Calculated properties

r²SCAN predicts that V5Ga2Si (I4/mcm) has a unit cell volume of 441.9 Å³ and a number of atoms in the cell of 32.
GGA-PBEsol gives ScFeO3 (R-3c) (remark: doubtful) a unit cell volume (hexagonal axes, 30 atoms) of 280.8 Å³.
r²SCAN+rVV10 gives Ge3Bi2Te6 (R3m) a cell volume V (hexagonal axes, Z = 3) of 1009 Å³.
r²SCAN predicts that InCrSeF2 (P4/mmm) has a unit cell volume of 88.55 Å³, a number of formula units Z of 1 and a volume per atom of 17.71 Å³.
GGA-PBEsol gives Mg4SSe2Te (Pm) a cell volume V of 214.1 Å³ and a number of formula units Z of 1.
MACE-MPA-0+D3(BJ) (machine-learned potential) gives InAsS3 (Cmc21) a volume of the conventional unit cell (20 atoms) of 432.6 Å³ and a volume per atom of 21.63 Å³.
r²SCAN+U gives samarium cobaltite perovskite a cell volume V of 211.6 Å³, a number of formula units Z of 4 and a volume per atom of 10.58 Å³.
GGA-PBE gives CdMg3O4 (Cm) a unit cell volume of 213.0 Å³, a number of formula units Z of 2 and a volume per atom of 13.32 Å³.
GGA-PBEsol predicts that Ti5MoSi2 (P-4m2) has a unit cell volume (8 atoms) of 118.8 Å³.
optB88-vdW predicts that Y2AlN3 (Immm) has a cell volume V of 155.5 Å³, a number of formula units Z of 2 and a volume per atom of 12.96 Å³.
GGA-PBEsol predicts that Ca4Nb4SnGe3 (Amm2) has a cell volume V (24 atoms) of 527.4 Å³ and a volume per atom of 21.98 Å³.
HSEsol gives PbCd23Be6Se30 (P1) a volume of the conventional unit cell of 1526 Å³ and a number of atoms in the cell of 60.
r²SCAN predicts that CaHg(SO4)2 (P-3m1) has a conventional cell volume (Z = 1) of 168.6 Å³ and a volume per atom of 14.05 Å³.
r²SCAN predicts that CoNiAu2Sn8 (Cmmm) has a unit cell volume of 538.2 Å³ and a number of atoms in the cell of 24.
r²SCAN gives Mg2Hf3Pt3 (P63/mcm) a volume of the unit cell of 293.0 Å³, a number of formula units Z of 2 and a volume per atom of 18.31 Å³.
GGA-PBE predicts that ordered VSi0.5Ge0.5 (Pmmm) has a cell volume V of 55.35 Å³ and a number of atoms in the cell of 4.